With r²SCAN with spin-orbit coupling, self-consistent, we obtain for MgTcO3 in R-3 a self-consistent anisotropy constant K in r2SCAN of 0.18 MJ/m³ and a self-consistent anisotropy energy per magnetic atom in r2SCAN of 0.058 meV.

With r²SCAN with spin-orbit coupling, self-consistent, we obtain for CoW in No. 123 a self-consistent anisotropy constant K in r2SCAN of 0.55 MJ/m³ and a self-consistent anisotropy energy per magnetic atom in r2SCAN of 0.091 meV.

With r²SCAN with spin-orbit coupling, self-consistent, we obtain for FeTiOsO6 in P312 a self-consistent anisotropy constant K in r2SCAN of 16.86 MJ/m³ and a self-consistent anisotropy energy per magnetic atom in r2SCAN of 4.970 meV.

With r²SCAN with spin-orbit coupling, self-consistent, we obtain for MnInCl3 in R-3 a self-consistent anisotropy constant K in r2SCAN of -0.14 MJ/m³ and a self-consistent anisotropy energy per magnetic atom in r2SCAN of -0.121 meV.